Simulation summary

When ZnPd14Nb [P4/mmm] is calculated with r2SCAN meta-GGA, the width of hyperbolic range is 0.00 eV and the mean interband ε2 from 800 to 2500 nm is 58.
We ran r2SCAN meta-GGA on AuMg11Ba [C2/m] and found that its width of hyperbolic range is 0.00 eV and its mean interband ε2 from 800 to 2500 nm is 59.
When CoNi3Cu [R3m] is calculated with r2SCAN meta-GGA, the width of hyperbolic range is 0.00 eV and the mean interband ε2 from 800 to 2500 nm is 38.
We ran r2SCAN meta-GGA on Al5Ag4CuSr2 [Amm2] and found that its width of hyperbolic range is 0.00 eV and its mean interband ε2 from 800 to 2500 nm is 36.
We ran r2SCAN meta-GGA on Cd2Tm [P6/mmm] and found that its width of hyperbolic range is 0.00 eV and its mean interband ε2 from 800 to 2500 nm is 17.
When Ga6ZnAg5 [C2/m] is calculated with r2SCAN meta-GGA, the width of hyperbolic range is 0.00 eV and the mean interband ε2 from 800 to 2500 nm is 44.
When NiCo [P-3m1] is calculated with r2SCAN meta-GGA, the width of hyperbolic range is 0.00 eV and the mean interband ε2 from 800 to 2500 nm is 34.
When La4BiSbTe2 [P2/m] is calculated with r2SCAN+rVV10, the width of hyperbolic range is 0.00 eV and the mean interband ε2 from 800 to 2500 nm is 0.67.
We ran r2SCAN meta-GGA on Al5Pt3Mg2 [Cmc21] and found that its width of hyperbolic range is 0.00 eV and its mean interband ε2 from 800 to 2500 nm is 56.
We ran r2SCAN meta-GGA on ZnAu2Ba [Pnma] and found that its width of hyperbolic range is 0.00 eV and its mean interband ε2 from 800 to 2500 nm is 31.
When Ni3Cu2Se8 [C2/m] is calculated with r2SCAN meta-GGA, the width of hyperbolic range is 0.00 eV and the mean interband ε2 from 800 to 2500 nm is 40.
When Ga4Au3CuY2 [P-4m2] is calculated with r2SCAN meta-GGA, the width of hyperbolic range is 0.00 eV and the mean interband ε2 from 800 to 2500 nm is 27.
When HfZr2Pd2 [P4/mbm] is calculated with r2SCAN meta-GGA, the width of hyperbolic range is 0.00 eV and the mean interband ε2 from 800 to 2500 nm is 53.
When Y3In2Al [P4/mmm] is calculated with r2SCAN meta-GGA, the width of hyperbolic range is 0.00 eV and the mean interband ε2 from 800 to 2500 nm is 29.
When SnGaBa [P3m1] is calculated with r2SCAN meta-GGA, the width of hyperbolic range is 0.00 eV and the mean interband ε2 from 800 to 2500 nm is 8.6.
When SnIn2Pd2 [Pmmn] is calculated with r2SCAN meta-GGA, the width of hyperbolic range is 0.00 eV and the mean interband ε2 from 800 to 2500 nm is 34.
We ran r2SCAN meta-GGA on BaY2Rh9 [R-3m] and found that its width of hyperbolic range is 0.00 eV and its mean interband ε2 from 800 to 2500 nm is 59.
When Ag7MgBa2 [P-4m2] is calculated with r2SCAN meta-GGA, the width of hyperbolic range is 0.00 eV and the mean interband ε2 from 800 to 2500 nm is 33.
When ZrFe4B [P6/mmm] is calculated with r2SCAN meta-GGA, the width of hyperbolic range is 0.00 eV and the mean interband ε2 from 800 to 2500 nm is 46.
We ran r2SCAN meta-GGA on Ta4W3Cr [P4/mmm] and found that its width of hyperbolic range is 0.00 eV and its mean interband ε2 from 800 to 2500 nm is 27.
When ZnLa2N2 [I4/mmm] is calculated with r2SCAN meta-GGA, the width of hyperbolic range is 0.79 eV and the mean interband ε2 from 800 to 2500 nm is 16.
We ran r2SCAN meta-GGA on ZnAg2Ba [R3m] and found that its width of hyperbolic range is 0.00 eV and its mean interband ε2 from 800 to 2500 nm is 32.
We ran r2SCAN meta-GGA on Ba2LaPd4Sn3 [P-4m2] and found that its width of hyperbolic range is 0.00 eV and its mean interband ε2 from 800 to 2500 nm is 29.
When Sc2Ni3Zn [P63/mmc] is calculated with r2SCAN meta-GGA, the width of hyperbolic range is 0.00 eV and the mean interband ε2 from 800 to 2500 nm is 42.
We ran r2SCAN meta-GGA on Mg7Ca [P-6m2] and found that its width of hyperbolic range is 0.00 eV and its mean interband ε2 from 800 to 2500 nm is 69.
We ran r2SCAN meta-GGA on SnNiY2 [P21/m] and found that its width of hyperbolic range is 0.00 eV and its mean interband ε2 from 800 to 2500 nm is 29.
When Pd3Ca2Ge2 [Pmma] is calculated with r2SCAN meta-GGA, the width of hyperbolic range is 0.00 eV and the mean interband ε2 from 800 to 2500 nm is 31.
When SrLaAgAu [Amm2] is calculated with r2SCAN meta-GGA, the width of hyperbolic range is 0.00 eV and the mean interband ε2 from 800 to 2500 nm is 37.
We ran r2SCAN meta-GGA on Mg6NiCu [Amm2] and found that its width of hyperbolic range is 0.00 eV and its mean interband ε2 from 800 to 2500 nm is 43.
We ran r2SCAN meta-GGA on GaCuTi4 [Cmmm] and found that its width of hyperbolic range is 0.00 eV and its mean interband ε2 from 800 to 2500 nm is 26.
We ran r2SCAN+rVV10 on Bi2Ba4N [I4/mmm] and found that its width of hyperbolic range is 0.16 eV and its mean interband ε2 from 800 to 2500 nm is 2.4.
When AlNi9Mn2 [P4/mmm] is calculated with r2SCAN meta-GGA, the width of hyperbolic range is 0.00 eV and the mean interband ε2 from 800 to 2500 nm is 33.